Simulation summary

At the HSE06 level, monoclinic O6 Ru1 Y2 Zn1 (P21/m) shows a calculated smallest direct gap of 1.69 eV and a volumetric mass density of 5.98 g/cm^3.

At the r2SCAN level, orthorhombic Ga1 O5 Rh1 Sr2 (Cmc21) shows a ⟨V_Bader⟩(Sr) of 15.4 Å3, a ⟨V_Bader⟩(Ga) of 8.1 Å3, a ⟨V_Bader⟩(Rh) of 13.0 Å3 and a ⟨V_Bader⟩(O) of 12.7 Å3.

According to r2SCAN, rhombohedral Cr1 In2 S6 Y1 (R3) has a calculated Eg of 1.95 eV.

According to r2SCAN, rhombohedral Ir1 Mg4 Pt2 (R-3m) has an Ir 5d PDOS per atom integrated over occupied states of 8.7, an Ir 5d-band center vs. EF (occupied states) of -1.95 eV, a Pt 5d PDOS per atom integrated over occupied states of 9.5 and a Pt 5d-band center vs. EF (occupied states) of -3.12 eV.

According to r2SCAN, Mg6Cu2In (Immm) has an imaginary part of the interband dielectric function at 0.5 eV of 141, an imaginary part of the interband dielectric function at 0.75 eV of 128, an imaginary part of the interband dielectric function at 1 eV of 80, an imaginary part of the interband dielectric function at 1.25 eV of 46, an imaginary part of the interband dielectric function at 1.5 eV of 34 and an imaginary part of the interband dielectric function at 2 eV of 15.

According to r2SCAN+U, CuMn2(AsO4)2 (P-1) has a maximum integrated spin magnetization within an atomic sphere of 4.15 μ_B.

According to r2SCAN+U, monoclinic Mn2 O14 Ra1 Si4 Sr2 (C2) has a valence-band hole effective mass at an angle of 4° to c of 5.2 m_0.

At the r2SCAN+rVV10 level, InGaAs2 (112) [zincblende (110)] on top of WSe2 (0001) shows a W_sep of 0.260 J/m², a minimum atom–atom distance between film and substrate of 3.45 Å and an interfacial dipole of 0.0405 eV.

At the r2SCAN with HSE06's shift level, amorphous Hf–La–O–N (21.6 at.% Hf, 17 at.% La, 46.6 at.% O and 14.7 at.% N) (remark: a learned potential made the glass) shows a calculated Tauc optical gap of 3.731 eV and a n at 633 nm of 2.240.

According to r2SCAN, tetragonal In2 Mg1 Ti2 (P4/mbm) has a volumetric mass density of 5.58 g/cm^3.

At the PET-OMAD-S (machine-learned potential) level, rhombohedral As1 Cd1 P1 (R3m) shows an elastic stiffness constant C11 of 77.23 GPa, an elastic stiffness constant C12 of 50.76 GPa, an elastic stiffness constant C13 of 34.83 GPa, an elastic stiffness constant C33 of 24.76 GPa and an elastic stiffness constant C44 of 1.86 GPa.

According to r2SCAN+rVV10 with HSE06 band edges, a potassium monovacancy (VK) in antifluorite K2Te (remark: further charges may be stable) has a photoluminescence linewidth at room temperature for recombination of a conduction-band electron with the defect in charge state 0 of 0.36 eV.

According to r2SCAN+rVV10, VNi3 (001) on top of AlAs (100) (remark: this method failed a lab check: work of separation) has a W_sep of 3.37 J/m².

At the r2SCAN+rVV10 level, a (10-14) slab of rhombohedral O2 Rb1 Y1 (R-3m) shows a surface IP of 3.83 eV.

At the r2SCAN level, monoclinic In4 O8 Sn1 (C2/m) shows a volumetric mass density of 6.268 g/cm^3, an avg. NN distance rNN of 2.052 Å, a b lattice parameter of 3.337 Å, a c lattice constant of 10.35 Å, a lattice angle β of the conventional cell of 125.0 ° and a first-shell ⟨d⟩ at the In site of 2.127 Å.

According to PBEsol, cubic Ag1 Pd1 Ti2 (Fm-3m) (lattice fixed to that of Sc2PdAg) has a lowest Γ-point phonon frequency excluding acoustic modes (imaginary reported as negative) of -43.80 cm^-1.